DFT results

Formula, Space group, Functional, Remark, Result
V-Zn-Au compound V6ZnAu, "Pm-3, cubic", PBEsol+DMFT, -, Sommerfeld parameter γ 77.752 mJ/(mol K²)
Ir-Al compound IrAl3, "P42/mnm, tetragonal", r²SCAN, -, energy above the convex hull 133 meV atom⁻¹; cohesive energy per atom 5.08 eV per atom; N(EF) 0.06 per eV per atom; γ_bare 0.56 mJ/(mol K²); volumetric mass density 6.62 g/cm³; formation enthalpy with spin-orbit coupling -0.596 eV per atom
NiSb3-based alloy with site fractions of 2/8 Cu on the Ni sublattice and 5/24 In on the Sb sublattice, -, r²SCAN, it fails the test of stability, (V_compound − V_elements)/V_elements -4.65 %; formation energy -0.109 eV/atom; E(compound) − E(competing phases) 0.079 eV/atom
La-Ag-Al compound La6Ag5Al, "Cmmm, orthorhombic", r²SCAN, -, energy above the convex hull 20 meV atom⁻¹; cohesive energy per atom 3.74 eV per atom; N(EF) 0.81 per eV per atom; γ_bare 23.0 mJ/(mol K²); volumetric mass density 6.96 g/cm³
LuAgSi, P-62m, r²SCAN, -, energy above the convex hull 0.0 meV atom⁻¹; cohesive energy per atom 4.55 eV per atom; N(EF) 0.13 per eV per atom; γ_bare 0.93 mJ/(mol K²); volumetric mass density 9.12 g/cm³
Ho5Au2Sb (holmium gold antimonide), "I4/mcm, tetragonal", r²SCAN, 4f levels left out, energy above the convex hull 10 meV atom⁻¹; N(EF) 0.75 per eV per atom; γ_bare 14.08 mJ/(mol K²); volumetric mass density 10.8 g/cm³; formation enthalpy with spin-orbit coupling -0.896 eV per atom
Cu3Sn with Fe on 6 of 30 Cu sites and Sb on 2 of 10 Sn sites, -, r²SCAN, -, (V_compound − V_elements)/V_elements -10.2 %; formation energy 0.0342 eV/atom; E(compound) − E(competing phases) 0.055 eV/atom
Rh2AuGe (rhodium gold germanide), "P4/mmm, tetragonal", r²SCAN, -, energy above the convex hull 96 meV atom⁻¹; cohesive energy per atom 4.80 eV per atom; N(EF) 0.52 per eV per atom; γ_bare 4.88 mJ/(mol K²); volumetric mass density 13.35 g/cm³; formation enthalpy with spin-orbit coupling -0.255 eV per atom
La5AlSi2 (lanthanum aluminum silicide), "I4/mcm, tetragonal", r²SCAN, -, energy above the convex hull 8 meV atom⁻¹; cohesive energy per atom 4.64 eV per atom; N(EF) 0.70 per eV per atom; γ_bare 13.20 mJ/(mol K²); volumetric mass density 5.48 g/cm³
La4Cu3Si (lanthanum copper silicide), "Pmm2, orthorhombic", r²SCAN, -, energy above the convex hull 45 meV atom⁻¹; cohesive energy per atom 4.31 eV per atom; N(EF) 0.84 per eV per atom; γ_bare 15.84 mJ/(mol K²); volumetric mass density 6.31 g/cm³
Ni6InSb (nickel indium antimonide), "P4/mmm, tetragonal", PBEsol+DMFT, -, Sommerfeld parameter γ 18.144 mJ/(mol K²)
La-Ag-Zn compound La2Ag3Zn, "Pmm2, orthorhombic", r²SCAN, -, energy above the convex hull 2 meV atom⁻¹; cohesive energy per atom 3.31 eV per atom; N(EF) 0.67 per eV per atom; γ_bare 9.48 mJ/(mol K²); volumetric mass density 7.62 g/cm³